Calculated properties

orthorhombic YWB$_{4}$ (space group Pbam) was studied in r2SCAN, where its heat capacity C$_{v}$ at 50 K equals 9.0 J/(mol K), its heat capacity C$_{v}$ at 100 K equals 31.8 J/(mol K), its heat capacity C$_{v}$ at 200 K equals 69.6 J/(mol K), its heat capacity C$_{v}$ at 298 K equals 97.8 J/(mol K), its heat capacity C$_{v}$ at 600 K equals 132.0 J/(mol K) and its heat capacity C$_{v}$ at 1000 K equals 142.8 J/(mol K). Within r2SCAN, tetragonal Hf$_{3}$Pd$_{12}$Ag (space group P4/mmm) is found to have an E above hull of 0.0 meV/atom, an E$_{coh}$ of 5.14 eV/atom, an electronic DOS g(E$_{F}$) of 0.28 per eV per atom, a bare Sommerfeld coefficient of 10.6 mJ/(mol K²), a ρ of 12.66 g/cc and a ΔH$_{f}$ (incl. SOC) of -0.693 eV/atom.